Calculated properties

## tetragonal strontium carbide
optB88-vdW results
unit cell volume: 114.5 Å³
number of atoms in the cell: 6